Ra5 Se6 Sr1 (C2/m) was studied in r2SCAN+rVV10, where its theoretical bandgap equals 2.51 eV. Mg1 Ni1 Pt2 (P4/mmm) was studied in r²SCAN, where its logarithmic derivative of the magnetic moment with respect to volume equals 0.71 and its K equals 181 GPa. Within r²SCAN, Rh2 Ti1 V1 (Amm2) is found to have an E_f of -0.64 eV per atom. Mn2 Pd1 Pt3 (Pmc21) was studied in r²SCAN, where its ωp equals 3.36 eV, its root-mean-square Fermi velocity equals 3.91 ×10⁵ m/s, its product of electrical resistivity ρ and carrier mean free path λ equals 18.9 ×10⁻¹⁶ Ω m², its minimum plasma frequency equals 2.52 eV, its maximum plasma frequency equals 4.07 eV and its ρλ product along the best axis equals 13.8 ×10⁻¹⁶ Ω m². Within r²SCAN, YRuVO6 (P-1) is found to have a net spin moment of 0.01 μB/atom. Al3 Nb2 V1 (C2/m) was studied in HSE06, where its transverse elastic wave velocity in the polycrystal equals 3.424 km/s and its Debye temperature ΘD from the average sound velocity equals 455.3 K. Within r²SCAN, Cu4 Hf1 Pd4 Ti2 Zn4 Zr1 (I-42m) is found to have an E_f of -0.40 eV per atom. double perovskite Bi2FeCrO6 was studied in HSE06, where its net spin moment equals 0.20 μB/atom. Within r2SCAN+rVV10, Pt(111) [Fm-3m] on top of Cu2CdSiS4(010) [Pmn21] (remark: this method failed a lab check: work of separation) is found to have a work of separation per unit area of 1.45 J/m². In1 La3 O6 (Cmc21) was studied in strained cells' stresses (r2SCAN), where its longitudinal modulus used as AMSET input equals 180 GPa. Within HSE06 with spin–orbit coupling, holes in H6 Li2 N3 Rb1 (Cmcm) is found to have a maximum power factor divided by relaxation time at 300 K of 11 ×10¹⁰ W/(m K² s), a maximum power factor divided by relaxation time at 600 K of 18 ×10¹⁰ W/(m K² s) and a maximum power factor divided by relaxation time at 900 K of 24 ×10¹⁰ W/(m K² s). BaZnAl3 (I4mm) was studied in GGA-PBEsol, where its elastic modulus C33 equals 90.56 GPa, its elastic modulus C44 equals 55.54 GPa, its Hill-averaged Poisson ratio equals 0.209, its longitudinal sound velocity vl (polycrystalline) equals 5.118 km/s, its transverse elastic wave velocity in the polycrystal equals 3.103 km/s and its Debye temperature ΘD from the average sound velocity equals 364.4 K. YAg2In (Fm-3m) was studied in r²SCAN, where its 450 nm reflectance equals 50 %, its 550 nm reflectance equals 61 %, its 633 nm reflectance equals 57 % and its 650 nm reflectance equals 56 %. Within HSE06, the (11-20) surface of SrCa2Zn2Ga2 (R-3m) (6.7 Å film) is found to have an E_vac − EF of 3.18 eV. Al4 In2 P3 Sb3 (P3m1) (under biaxial strain of -2% in the (0001) plane) was studied in HSE06, where its theoretical bandgap equals 0.27 eV. Ba1 F1 Si1 (R-3m) was studied in r²SCAN, where its pressure derivative of the band gap equals -43.5 meV/GPa, its theoretical bandgap volume deformation potential αV equals 2.43 eV, its theoretical volume deformation potential of the minimum direct band gap equals -3.05 eV and its K equals 55.9 GPa.